Simulation summary

DFT (r2SCAN) run on monoclinic Ni₅O₁₉Sr₁₀ [C2/m] finished: centroid of the occupied O p-projected density of states = -2.03 eV